Simulation summary

| Compound | Symmetry | System | Theory | Remark | Result |
|---|---|---|---|---|---|
| monoclinic In2MoO4(TeO3)2 | P2_1/c, monoclinic | nitrogen atom occupying an oxygen lattice site (N_O), site multiplicity 4, Wyckoff letter e, coordinates 0.08 0.05 0.33 | r²SCAN+rVV10 with HSE06 band edges | - | zero-phonon transition energy for electron capture by the q = 0 defect 2.42 eV; Franck–Condon relaxation energy on electron trapping by the 0 charge state 1.17 eV; avg. phonon energy (e⁻ capture at q = 0) 48 meV; lower-bound estimate of the Huang–Rhys parameter S for electron trapping in charge state 0 24.5; classical barrier for nonradiative electron capture in the 0 charge state 0.34 eV; peak photon energy emitted if electron capture by the 0 charge state is radiative 1.26 eV |
| monoclinic Al7BN8 | Cm, monoclinic | tantalum atom occupying an aluminum lattice site (Ta_Al), Wyckoff site 4b, x = 0.34, y = 0.24, z = 0.17 | hybrid DFT (HSE06) | - | ZPL energy for hole capture by the +1 charge state 3.07 eV; mean phonon energy E_ph for capture of a hole by the +1 charge state 86 meV |
| orthorhombic BiO(IO3) | Pca2_1, orthorhombic | oxygen self-interstitial (O_i) | r²SCAN+rVV10 with HSE06 band edges | - | ZPL energy for hole capture by the -1 charge state 1.84 eV; reorganization energy for hole capture by the q = -1 defect 1.52 eV |
| triclinic MgS2O7 | P-1, triclinic | carbon atom occupying an oxygen lattice site (C_O), Wyck. 2i, x/a = 0.22, y/b = 0.52, z/c = 0.86 | r²SCAN with HSE06 band edges | - | ZPL energy for hole capture by the -1 charge state 4.42 eV; reorganization energy for hole capture by the q = -1 defect 2.19 eV; E_em (radiative h⁺ capture, initial charge -1) 2.23 eV; emission linewidth at 300 K for hole capture by the -1 charge state 0.90 eV |
| monazite-type SrSeO4 | - | hydrogen interstitial defect (H_i) | r²SCAN with HSE06 band edges | - | ZPL energy for hole capture by the 0 charge state 3.39 eV; reorganization energy for hole capture by the q = 0 defect 2.10 eV; mean phonon energy E_ph for capture of a hole by the 0 charge state 41 meV; lower bound on the electron–phonon coupling strength (Huang–Rhys S) for hole capture at defect charge 0 51.1; classical energy barrier for hole capture by multiphonon emission at charge 0 0.20 eV; E_em (radiative h⁺ capture, initial charge 0) 1.30 eV |
| trigonal SrAs2O6 | P-31m, trigonal | arsenic self-interstitial (As_i) | r²SCAN with HSE06 band edges | - | ZPL energy for hole capture by the +2 charge state 3.09 eV; reorganization energy for hole capture by the q = +2 defect 1.84 eV; mean phonon energy E_ph for capture of a hole by the +2 charge state 43 meV; lower bound on the electron–phonon coupling strength (Huang–Rhys S) for hole capture at defect charge +2 42.5; classical energy barrier for hole capture by multiphonon emission at charge +2 0.22 eV; E_em (radiative h⁺ capture, initial charge +2) 1.26 eV |
| monoclinic SrSn(PO4)2 | C2/c, monoclinic | lithium atom occupying a strontium lattice site (Li_Sr) | r²SCAN with HSE06 band edges | further charges may be stable | zero-phonon transition energy for electron capture by the q = 0 defect 4.17 eV; Franck–Condon relaxation energy on electron trapping by the 0 charge state 1.45 eV; avg. phonon energy (e⁻ capture at q = 0) 86 meV; lower-bound estimate of the Huang–Rhys parameter S for electron trapping in charge state 0 16.9; classical barrier for nonradiative electron capture in the 0 charge state 1.27 eV; peak photon energy emitted if electron capture by the 0 charge state is radiative 2.72 eV |
| rhombohedral Ti3W(PO4)6 | R3, rhombohedral | aluminum atom occupying a titanium lattice site (Al_Ti), 3a site at (0, 0, 0) | r²SCAN with HSE06 band edges | further charges may be stable | zero-phonon transition energy for electron capture by the q = 0 defect 2.70 eV; Franck–Condon relaxation energy on electron trapping by the 0 charge state 1.16 eV; avg. phonon energy (e⁻ capture at q = 0) 91 meV; lower-bound estimate of the Huang–Rhys parameter S for electron trapping in charge state 0 12.8; classical barrier for nonradiative electron capture in the 0 charge state 0.51 eV; peak photon energy emitted if electron capture by the 0 charge state is radiative 1.54 eV |